Calculated properties

crystal & space group & case & theory & result \\
\hline
AuGa & No. 187 & - & N12 & N(E) within ~0.2 eV of E$_F$ 0.288 states/eV per atom; mean Fermi speed 11.34 10⁵ m/s \\
La2Pt9Zn & Cmmm & - & r2SCAN meta-GGA & average Bader charge of La 1.77 e; average Bader charge of Pt -0.46 e; average Bader charge of Zn 0.59 e \\
fcc Au(111) grown on rhombohedral Sb(0001) & - & - & r2SCAN+rVV10 & ideal work of separation 1.12 J m-2; minimum interfacial distance 2.67 Å; junction contact potential 1.04 eV \\
KScMo2O8 & P-3m1 & (10-10) surface, ending in O (out of MoO2) over MoO (out of MoO2) and 2 O & r2SCAN meta-GGA & filled surface-state level above E$_v$ 0.98 eV; direction-averaged surface stress (tensile positive) 0.2 N/m \\